{"compound": "ordered Cs0.75Na0.25F", "space_group": "No. 221", "method": "DFT-PBEsol", "volume [Å³ per atom]": 24}